Computed values

## rhombohedral Mg3WO6 [R-3], temperature: 100
Boltzmann equation in r²SCAN results
average κL at 100 K (BTE, r2SCAN): 16.70 W m-1 K-1
smallest eigenvalue of the κL tensor at 100 K (r2SCAN-BTE): 15.63 W m-1 K-1
r2SCAN Boltzmann-transport lattice thermal conductivity anisotropy (highest/lowest direction) at 100 K: 1.10
average frequency-normalised phonon linewidth at 100 K (Boltzmann transport, r2SCAN): 0.81 %